Simulation summary

| Formula | Space group | Case | Method | Defect formation energy ΔH$_D$,q (q = -4, E$_F$ = E$_V$) [eV] |
|---|---|---|---|---|
| Ti$_3$Y$_4$GeO$_{14}$ | R$\bar{3}$m, rhombohedral | Ge-site vacancy, at the allowed chemical potentials that minimize its formation energy | r²SCAN with HSE06 band edges | 12.81 |